Si2BP (space group I-42d) / r2SCAN+SOC / magnitude of the valence-band spin splitting 0.00 meV / conduction-band spin splitting 0.00 meV